Simulation summary

compound	symmetry	functional	cell volume V [Å³]	number of formula units Z
Ga₃N₂P	I-4m2	PET-OMAD-S (machine-learned potential)	166.7	2